Computed values

r²SCAN gives Na2NbF7 (sodium heptafluoroniobate) (space group C2/c) a hole mass (along b) of 10 m_e and a hole mass (at 3° from c) of 32 m_e.

r2SCAN+rVV10 gives C20H18F4N2NiO6 (space group P-1) a hole mass (at 12° from [011]) of 20 m_e.

r2SCAN+rVV10 gives (PH4)(HI2) (space group Cm) a hole mass (at 21° from [101]) of 0.77 m_e, a hole mass (along b) of 5.2 m_e and a hole mass (at 26° from [10−1]) of 20 m_e.

r²SCAN gives Rb2KPb2F7 (space group C2/m) a hole mass (at 15° from a) of 1.7 m_e, a hole mass (along b) of 2.2 m_e and a hole mass (at 15° from the normal to the ab plane) of 2.9 m_e.

r2SCAN+rVV10 gives Cu1 Np1 Te3 Tl1 (space group Cmcm) a hole mass (along a) of 0.96 m_e, a hole mass (along b) of 1.0 m_e and a hole mass (along c) of 3.1 m_e.

r2SCAN+rVV10 gives C6H12CuN2O8 (space group Fdd2) a hole mass (along b) of 4.1 m_e, a hole mass (along a) of 9.0 m_e and a hole mass (along c) of 19 m_e.

r2SCAN+U gives NiCoO3 (space group P-1) a hole mass (at 13° from [01−1]) of 2.3 m_e, a hole mass (at 12° from [011]) of 2.8 m_e and a hole mass (at 12° from the normal to the bc plane) of 4.9 m_e.

r²SCAN predicts that Ag2 F8 Si1 Sr1 (space group P2/m) has a hole mass (along b) of 7.8 m_e and a hole mass (at 4° from c) of 18 m_e.

r2SCAN+rVV10 predicts that C10H18CoN2O8 (space group P2_1/c) has a hole mass (along c) of 2.7 m_e.

r²SCAN predicts that Ba1 Ca2 O7 Zr2 (space group Imm2) has a hole mass (along c) of 1.2 m_e and a hole mass (along a) of 1.3 m_e.

r2SCAN+rVV10 gives Au1 Cl5 Cs2 (space group I4mm) a hole mass (in the ab plane) of 3.8 m_e and a hole mass (along c) of 1.3 m_e.

r2SCAN+U predicts that F9 O3 Ti4 (space group C2) has a hole mass (along a) of 1.5 m_e and a hole mass (along b) of 4.7 m_e.

r²SCAN predicts that Cr5 Ga1 S8 (space group Cm) has a hole mass (at 8° from c) of 1.9 m_e, a hole mass (along b) of 2.6 m_e and a hole mass (at 8° from the normal to the bc plane) of 3.0 m_e.

r²SCAN gives Rb2NaAl3F12 (space group R-3m) a hole mass (in the ab plane) of 15 m_e and a hole mass (along c) of 6.8 m_e.

r2SCAN+rVV10 predicts that F6 Sn1 Zr1 (space group P2/c) has a hole mass (at 15° from the normal to the bc plane) of 1.0 m_e, a hole mass (at 15° from c) of 2.1 m_e and a hole mass (along b) of 2.6 m_e.

r²SCAN gives Cd2 O6 Sb1 Tm1 (space group R3) a hole mass (in the ab plane) of 3.1 m_e and a hole mass (along c) of 4.0 m_e.

r²SCAN gives Eu4 K2 Na2 O13 Ta2 (space group C2/c) a hole mass (along b) of 19 m_e and a hole mass (along c) of 32 m_e.

r2SCAN+U gives F9 In3 V2 (space group R-3c) a hole mass (in the ab plane) of 37 m_e and a hole mass (along c) of 42 m_e.

r2SCAN+U predicts that B3 Co1 La1 O7 (space group Cmme) has a hole mass (along b) of 2.2 m_e, a hole mass (along c) of 3.9 m_e and a hole mass (along a) of 30 m_e.

r2SCAN+rVV10 predicts that C11H12Cl3N2O2PS (space group P-1) has a hole mass (at 5° from [101]) of 16 m_e.

r2SCAN+rVV10 gives Sc2 Te6 Tl3 U1 (space group C2/m) a hole mass (along a) of 4.2 m_e, a hole mass (along b) of 6.1 m_e and a hole mass (normal to the ab plane) of 33 m_e.

r2SCAN+rVV10 gives (C2H10N2)(C4H2O4) (space group P-1) a hole mass (at 4° from the normal to the bc plane) of 6.1 m_e, a hole mass (at 2° from b) of 9.3 m_e and a hole mass (at 4° from c) of 22 m_e.

r2SCAN+rVV10 predicts that KGeAs (space group P63mc) has a hole mass (in the ab plane) of 1.5 m_e and a hole mass (along c) of 0.15 m_e.

r²SCAN gives Li2ZrF6 (lithium hexafluorozirconate) (space group C2/c) a hole mass (along b) of 3.6 m_e, a hole mass (along c) of 9.2 m_e and a hole mass (normal to the bc plane) of 22 m_e.